Computed values

Within PBEsol, Be2C (Fm-3m, no. 225) ((001) biaxial strain, ε = -3%) (remark: without LO-TO splitting) is found to have a highest zone-center phonon of 790 cm-1.